Computed values

At the DFT-r2SCAN level, the copper ditelluride (110) surface (Pa-3, No. 205) (terminated by Te over CuTe) shows an electron work function of 5.0 eV.
At the r²SCAN+rVV10 level, amorphous Ge–As–S (8 at.% Ge, 12 at.% As and 80 at.% S) (remark: a learned potential made the glass) shows a mass density of 2.50 g cm⁻³.
According to r²SCAN0, AgAsSe2 (R-3m, No. 166) (at the r²SCAN equilibrium geometry) has a calculated direct gap Eg^dir of 1.90 eV. As measured, AgAsSe2 (rocksalt (B1), Fm-3m) has a band gap of 0.9 eV.
At the DFT-r2SCAN level, Mg2VNi9 (P4/mmm, No. 123) shows a partial DOS of V 3d states at EF per eV and V atom of 0.56 and a partial DOS of Ni 3d states at EF per eV and Ni atom of 0.52.
At the DFT-r2SCAN level, the AgCd2GaS4 (001) surface (I-42m, No. 121) (terminated by a half-occupied layer of Cd over 2 S, from the bulk band edges) shows an E_vac − E_VBM of 5.6 eV.
According to DFT-HSE06, the Ni5GeAs2 (001) surface (Immm, No. 71) (film thickness 11.2 Å) has a calculated electronic band gap of 0.0 eV.
At the r²SCAN+rVV10 shifted to the HSE06 gap level, Na2CeAs2 (P-3m1, No. 164) shows a RI (long-wavelength limit) of 3.18, a high-frequency dielectric constant ε∞ of 10.1, an index of refraction at 589 nm of 3.89, a Δn(λ → ∞) of 0.582, a Δn at 589 nm of 0.683 and a direct absorption onset at α = 1 μm⁻¹ of 1.62 eV.
According to r²SCAN+rVV10, NiPS3(001) with a NaBiO3(0001) overlayer has a work of separation (WoS) of 0.35 J/m^2, a shortest nearest-neighbour distance across the interface of 3.05 Å and an interfacial dipole energy of -0.38 eV.
According to DFT-r2SCAN, Sc2CoPd (Fm-3m, No. 225) has an average volume of scandium atoms by Bader partitioning of 10.8 Å^3, an average volume of cobalt atoms by Bader partitioning of 20.6 Å^3 and an average volume of palladium atoms by Bader partitioning of 25.5 Å^3.
According to DFT-HSE06, B3Al2As4Sb (R3m, No. 160) has a calculated electronic band gap of 0.9 eV.
At the r²SCAN+rVV10 level, AgAlSe2(110) with a ScNi2(111) overlayer (remark: this method failed a lab check: work of separation) shows a work of separation (WoS) of 2.00 J/m^2.
At the DFT-r2SCAN level, MoSi3 (Pbcm, No. 57) shows a net magnetic moment μ of 0.0 μB/atom.
According to DFT-r2SCAN, Co7Al3 (C2/m, No. 12) has a second-order elastic constant C46 of -27.0 GPa.
According to r²SCAN, at 300 K with vibrations, Cr2ZrVO6 (R3, No. 146) has a V(300 K) from r2SCAN with phonon contributions of 10.74 A^3/atom.
At the DFT-r2SCAN level, AgZn2AlO4 (I-42m, No. 121) shows an electron density-of-states effective mass of 0.27 m_e, a Nc at 300 K of 3.6e+18 cm⁻³, an energy difference between the first and second conduction bands of 4.50 eV, an effective mass of a hole (m*h) of 2.7 m_e, a mh* (DOS) of 7.0 m_e and a 300 K effective density of valence-band states NV of 4.7e+20 cm⁻³.
According to DFT-r2SCAN, Ag3Al (Pmmn, No. 59) (remark: metallic, and in good metals electrons carry most of the heat) has a K/μ of 4.55, a longitudinal acoustic velocity of 4.01 km/s, a shear wave velocity of 1.65 km/s, an average speed of sound of 1.87 km/s, a Debye temperature (ΘD) of 218 K and an amorphous limit of the lattice thermal conductivity of 0.62 W/m·K.
According to r²SCAN+rVV10, amorphous HfAlSiOx (Hf:Al:Si = 52:31:17) (remark: a learned potential made the glass; this method failed its lab check; its conductivities tend to be low) has a κAF(600 K) of 0.960 W/m·K.
At the DFT-PBEsol level, the neutral v_Ge defect in Zr3Ge2 (P4/mbm, No. 127) (cell size N_atoms = 30) shows an electronic DOS in a window of about ±0.4 eV centered on the Fermi energy of 0.796 states/eV per atom.
According to r²SCAN+U+rVV10, Hg3VSe2F6 (C2/m, No. 12) has an opposite-spin valence band edge below the VBM of 1.50 eV and an absolute difference between majority- and minority-spin CBM energies of 0.67 eV.
According to DFT-r2SCAN, Hf5Si3 (P63/mcm, No. 193) (calculated at 600 K) has a percentage ratio of third-order to harmonic forces under classical thermal sampling of 17, a percentage share of four-phonon interactions in the scattering of heat-conducting phonons of 13 and a coherences' conductivity κC as a percentage of total lattice thermal conductivity of 1.
According to DFT-HSE06, RbScSeS (Pm, No. 6) (3/3 SL) (remark: doubtful) has a CBM effective mass of 0.72 m_e.
At the r²SCAN+rVV10 level, C24H16Cl2Cu2N2O2 (P-1) shows a shear modulus G of 6.3 GPa, a Young modulus of 17.1 GPa, a ν of 0.35, a ρ of 1.96 g cm⁻³, a bulk modulus B of 18.0 GPa and an A^U of 8.8.
At the r²SCAN with HSE06 band edges level, Sb on Se's site in Ba2B4Se13 (P21/c) (site 4e at 0.04 0.15 0.84, in the growth that favours it most) shows an E_form at the VBM (q = -1) of 2.65 eV.
According to DFT-r2SCAN, Ti3PdAu (I4mm, No. 107) has a DOS at EF with SOC of 0.58 per eV per atom.